Simulation summary

Y2VB6 (#191) was studied in r²SCAN, where its ρλ along the worst axis equals 30.2 ×10⁻¹⁶ Ω m².

La5Ni2Si (#140) was studied in r²SCAN, where its ρλ along the worst axis equals 47.5 ×10⁻¹⁶ Ω m².